Computed values

| Crystal | Space group | System | Functional | Remark | Result |
|---|---|---|---|---|---|
| Cs16Ag7Bi8RhBr48 | I4/m | - | HSEsol | - | computed Eg (with SOC) 1.46 eV; calculated density 5.06 g/cm^3; ΔE vs. competing phases 14 meV per atom |
| Fe2B | I4/mcm | +2.4% biaxial strain in the (001) plane | PBEsol | - | perpendicular strain ε⊥ along the (001) normal -1.412 % |
| LaNdMn2As2Te2 | P3m1 | - | HSE06 | 4f levels left out | computed energy gap 0.78 eV |
| ordered GaSb0.25As0.75 | P-43m | substitutional C impurity at the Sb site (C_{Sb}) | HSE06 | - | trap level Et − Ev (0/-) 0.03 eV; trap depth Ec − Et (0/-) 0.81 eV |
| L21 Pd2HfAl | - | - | r2SCAN | - | K0 169 GPa |
| Na15Ba12RhAs16 | P1 | - | r2SCAN+rVV10 | - | G 24 GPa; elastic modulus 60 GPa |
| ordered W0.5Mo0.5S2 | Cmm2 | sheet, 3 layers | rVV10 | - | cleavage energy 0.46 J m⁻² |
| Tl2CeCl6 | P21/c | - | r2SCAN+rVV10 | - | electron effective mass mn* (density of states) 39 m_e; 300 K effective density of conduction-band states NC 6.1e+21 cm⁻³; energy distance from the lowest conduction band to the next 0.00 eV; hole effective mass mh* 1.7 m_e; valence band DOS mass 2.9 m_e; valence band effective density of states Nv at room temperature 1.2e+20 cm⁻³ |
| monolayer ZrS3 on PtTe2 | - | - | r2SCAN+rVV10 | - | unrelaxed work of adhesion 0.329 J m⁻²; equilibrium interlayer distance deq 3.20 Å; WF of the contact 4.40 eV; shift of the vacuum level caused by the 2D overlayer 0.383 eV |
| Mg2Rh | I4/mcm | - | SevenNet-l3i5 (machine-learned potential) | - | average volume per atom 18.5 A^3/atom |
| orthorhombic SnS(100)/trigonal MgI2(0001) interface | - | - | r2SCAN+rVV10 with HSE06 band edges | - | band offset VBM(film) − VBM(substrate) 2.05 eV; band offset CBM(film) − CBM(substrate) -0.86 eV |
| BiSc4IrSb4I30 | P1 | - | r2SCAN+rVV10 | - | average volume per atom 39.8 A^3/atom |